Simulation summary

K14In4O13 [P21/c] was studied in r2SCAN shifted to the HSE06 gap, where its static index of refraction (electronic only) equals 1.69, its high-frequency relative permittivity equals 2.87, its index of refraction at 589 nm equals 1.74, its long-wavelength birefringence equals 0.015, its Δn(589 nm) equals 0.015 and its V-number equals 18.
K3ScSb2S6 [C2/m] was studied in HSE06, where its calculated smallest valence-to-conduction band separation at the same k-point equals 2.09 eV, its bandgap calculated with spin–orbit coupling (SOC) equals 2.03 eV and its calculated SOC-corrected minimum direct gap equals 2.03 eV.
Within r2SCAN+rVV10, a monoclinic C8HN4O2Rb(101) slab [P2_1/c] (top layer OH (out of C3OH), then CN (out of CN2), a half-occupied layer of Rb2C8O2N2, N (out of CN2), 3 C (out of C3OH) and N, from the bulk band edges) is found to have a surface ionisation energy of 5.7 eV.
Within r2SCAN+rVV10 with HSE06 band edges, Fm-3m PbTe(110) on Pm-3m SrTiO3(110) is found to have a valence-band edge of the film above that of the substrate of 2.66 eV.